TiVN₂ (space group R3̄m) by PET-OMAD-S (machine-learned potential) -> cell volume (hexagonal axes, Z = 3) 106.1 Å³
Hg₂Be₃SSe₄ (space group R3m) by PET-MAD-S 1.6 (machine-learned potential) -> cell volume (hexagonal axes) 632.9 Å³, number of formula units Z 3, volume per atom 21.10 Å³